Tl3ReO5 (thallium rhenium oxide) [R-3] was studied in r2SCAN meta-GGA, where its cell volume (hexagonal axes, Z = 6) equals 1389 Å³ and its volume per atom equals 25.73 Å³.
intermetallic ZrTaRu2 [P4/mmm] was studied in r2SCAN+SOC, where its cell volume equals 66.02 Å³ and its number of atoms in the cell equals 4.
Cs2Ca2PAs [P4mm] was studied in HSE06 hybrid DFT, where its cell volume equals 217.2 Å³ and its number of atoms in the cell equals 6.
KLiNb2O6 (potassium lithium niobium oxide) [R32] was studied in DFT (PBEsol), where its cell volume (hexagonal axes) equals 356.2 Å³ and its number of formula units Z equals 3.
Within SOGGA, MgSn4Se5 (magnesium tin selenide) [I4/m] is found to have a cell volume (20 atoms) of 501.5 Å³ and a volume per atom of 25.07 Å³.
Within r2SCAN+rVV10, CrTiO3 [P-1] is found to have a cell volume of 99.90 Å³ and a number of formula units Z of 2.
MgScZnPt [P4mm] was studied in DFT (PBEsol), where its cell volume (4 atoms) equals 68.57 Å³.
Within PET-OMat-S+D3(BJ) (machine-learned potential), Ag2SiS3 [Cc] is found to have a cell volume (Z = 4) of 494.1 Å³.
tetragonal BaTiO3 [P4mm] was studied in DFT-LDA, where its cell volume equals 61.44 Å³, its number of atoms in the cell equals 5 and its volume per atom equals 12.29 Å³.
SrCaCo(PO4)2 [P-1] was studied in r2SCAN+U, where its cell volume (Z = 2) equals 327.9 Å³ and its volume per atom equals 12.61 Å³.
Within MACE-MPA-0 (machine-learned potential), Rh14SiGe [Fmm2] is found to have a cell volume of 894.9 Å³ and a number of formula units Z of 4.
RuCo3NiSi10 (ruthenium cobalt nickel silicide) [Cm] was studied in MACE-MPA-0 (machine-learned potential), where its cell volume equals 404.4 Å³, its number of atoms in the cell equals 30 and its volume per atom equals 13.48 Å³.
TaNb3BC3 [Cm] was studied in N12, where its cell volume equals 171.2 Å³ and its number of formula units Z equals 2.
Within DFT (PBE), intermetallic NbV2In [Ama2] is found to have a cell volume of 267.6 Å³, a number of formula units Z of 4 and a volume per atom of 16.72 Å³.
Fe2SiGe [P4/mmm] was studied in HSE06 hybrid DFT, where its cell volume equals 42.71 Å³ and its number of atoms in the cell equals 4.
Ba2HfSi2O8 [P4bm] was studied in MACE-MPA-0 (machine-learned potential), where its cell volume (Z = 2) equals 409.9 Å³ and its volume per atom equals 15.76 Å³.